{"formula": "RuMn₃Cr₄", "sg": "Pmmm", "xc": "MACE-MPA-0 (machine-learned potential)", "unit-cell volume [Å³]": 97.53, "number of atoms in the cell": 8}
{"formula": "LiNaTe", "sg": "P4₂/mmc", "xc": "GGA-PBEsol", "volume of the unit cell (6 atoms) [Å³]": 165.5}
{"formula": "phoenicochroite (Pb₂CrO₅)", "xc": "PET-MAD-S 1.6 (machine-learned potential)", "volume of the conventional unit cell [Å³]": 520.8, "number of formula units Z": 4}
{"formula": "PbSn₃Se₄", "sg": "Pm3̄m", "xc": "AM05", "unit cell volume (8 atoms) [Å³]": 216.1}